Computed values

r²SCAN run on Ru4TiZr5 (space group P4/mmm) finished: net magnetization = 0.00 Bohr magnetons per atom
r²SCAN run on monoclinic HfO2, H-H pair (H(i)–H(i)) finished: complex binding energy (positive if bound) for H(i)^{1+} + H(i)^{1+} → (H(i)–H(i))^{2+} = -0.15 eV, complex binding energy (positive if bound) for H(i)^{1-} + H(i)^{1+} → (H(i)–H(i))^{0} = 1.09 eV, complex binding energy (positive if bound) for H(i)^{1-} + H(i)^{1-} → (H(i)–H(i))^{2-} = -0.09 eV
r²SCAN run on Na3Au2Sn4 (space group C2/m) finished: 5d-projected local density of states at the Fermi level per eV per gold atom = 0.059, 5s-projected local density of states at the Fermi level per eV per tin atom = 0.039, 5p-projected local density of states at the Fermi level per eV per tin atom = 0.31
r²SCAN run on ScHf5N4 (space group C2/m) finished: volume = 13.9 Å^3/atom